According to PET-MAD-S 1.6 (machine-learned potential), CdHfN2 [I41/amd, No. 141] has a volume of 12.6 Å³/atom.
At the DFT (r2SCAN) level, Co2HfIn [Fm-3m, No. 225] (remark: metallic, and in good metals electrons carry most of the heat) shows a bulk over shear modulus of 1.57, a longitudinal sound speed of 4.91 km/s, a transverse sound speed of 2.88 km/s, a mean sound speed of 3.19 km/s, a Debye temperature of 383 K and a minimum lattice thermal conductivity of 0.97 W/(m K).
At the hybrid DFT (HSE06) level, Ca2AgCuAs2 [P-6m2] (remark: doubtful: it includes the strain energy of another functional's geometry) shows a formation energy of -0.87 eV/atom.
According to HSE06 + spin-orbit coupling, n-type conduction in TeSe5 [C2, No. 5] has a Seebeck coefficient at 600 K (doping 1e+18 per cm³) of -479 μV/K, a Seebeck coefficient at 600 K (doping 1e+19 per cm³) of -288 μV/K, a Seebeck coefficient at 600 K (doping 1e+20 per cm³) of -146 μV/K and a Seebeck coefficient at 600 K (doping 1e+21 per cm³) of -87 μV/K.